We ran Boltzmann equation in r2SCAN+rVV10 on LaCuSe2 (P21/c) (temperature: 300) and found that its r²SCAN+rVV10 κ_l,avg at room temperature is 1.60 W m-1 K-1, its κ_lat along the lowest-conductivity axis (T = 300 K, BTE, r²SCAN) is 1.39 W m-1 K-1, its κ_L anisotropy (max/min) at room temperature from the r²SCAN phonon BTE is 1.30, its mean relative spectral width of the phonon modes at room temperature from Boltzmann transport theory at the r²SCAN level is 4.9 % and its wave-like tunneling fraction of the lattice thermal conductivity at room temperature from the Boltzmann transport equation with r2SCAN is 14 %.